Simulation summary

Crystal, System, Functional, Remark, Segregation energy relative to bulk silicon [eV]
Sb substituting for Si at the Si(001)/SiO2 interface (dimer-containing model), 1.69×10¹⁴ per cm², r2SCAN meta-GGA, a nearly equal site gives another shift; an idealized interface; this method failed its lab check, -0.03